Computed values

| Crystal | Symmetry | Case | Theory | Result |
|---|---|---|---|---|
| Mg<sub>6</sub>ZnGa<sub>2</sub> | C2/m | - | r²SCAN | elastic constant (C11) 60.1 GPa; elastic constant (C12) 41.8 GPa; elastic constant (C13) 39.2 GPa; elastic constant (C22) 75.5 GPa; elastic constant (C23) 25.2 GPa; elastic constant (C33) 81.9 GPa |
| ZrVAs | I4/mmm | - | r²SCAN | elastic constant (C11) 197 GPa; elastic constant (C12) 132 GPa; elastic constant (C13) 100 GPa; elastic constant (C33) 252 GPa; elastic constant (C44) 77.4 GPa; elastic constant (C66) 151 GPa |
| In3CrS6 | R3 | - | r²SCAN and PBEsol+U | largest shear thickness coupling k2 0.4 %; largest clamped film e31f 0.25 C/m²; largest harvesting figure 0.39 GPa |
| CaZn<sub>2</sub>PI<sub>3</sub> | Pm | - | LDA | lowest optical phonon at the zone centre (negative if imaginary) 25.05 cm⁻¹ |
| Sr2Pd12Si7 | P-6 | - | r²SCAN | states at the Fermi level 0.45 per eV per atom |
| C15 TiCo<sub>2</sub> | - | - | r²SCAN | mean Bader charge (Ti) 1.35 e; mean Bader charge (Co) -0.67 e |
| La<sub>2</sub>Pd<sub>3</sub>Cu<sub>2</sub> | Cmcm | - | r²SCAN | states at the Fermi level per eV per atom of its element (La 5d) 0.63; states at the Fermi level per eV per atom of its element (La 4f) 0.066; states at the Fermi level per eV per atom of its element (Pd 4d) 0.13; states at the Fermi level per eV per atom of its element (Cu 3d) 0.084 |
| Zn2Sn2SbP3 | C2 | at 600 K | r²SCAN+rVV10 | lattice thermal conductivity (a) 7.8 W/(m K); lattice thermal conductivity (b) 7.6 W/(m K); lattice thermal conductivity (c) 8.7 W/(m K) |